According to r2SCAN meta-GGA, a self-trapped hole polaron in X1-yttrium orthosilicate has a trapping energy of 0.96 eV, a level above valence band of 2.60 eV and a distortion energy of 1.64 eV. According to r2SCAN+rVV10 with HSE06 band edges, Pb on Tl's site in TlDySe2 (space group R-3m) (remark: further charges may be stable) has a unpaired electrons (charge +1) of 0.00 and a unpaired electrons (charge 0) of 1. At the r2SCAN+rVV10 level, monoclinic KLaSiS₄ (space group P2₁) shows an isochoric specific heat at 298 K of 0.462 J/(g K). At the r2SCAN+rVV10 level, wurtzite magnesium telluride shows a mean linear thermal expansion at 300 K of 4.9 ppm/K, a mean linear thermal expansion from 300 to 1000 K of 5.6 ppm/K, a fully quasi harmonic thermal expansion at 300 K of 5.1 ppm/K, a mean Gruneisen parameter at 300 K of 0.49, a thermal pressure at 300 K of 0.56 MPa/K and a zero point swelling of 0.43 % of volume. At the r2SCAN with HSE06 band edges level, a sodium dopant on a barium site in palmierite-type barium phosphate (site 6c at 0 0 0.21) shows a unpaired electrons (charge +1) of 0.00, a unpaired electrons (charge 0) of 1 and a unpaired electrons (charge -1) of 0.00. At the r2SCAN meta-GGA level, monoclinic TbYO₂(OH)₂ (space group Pm) (remark: 4f levels left out) shows a density of 5.86 g/cm³. At the HSE06 hybrid DFT level, triclinic C₂₀H₈F₆O₆ (space group P-1) shows a calculated band gap of 4.69 eV. At the r2SCAN meta-GGA level, SrLa2HfO6 (space group R3) shows a highest polar longitudinal frequency of 639 cm-1.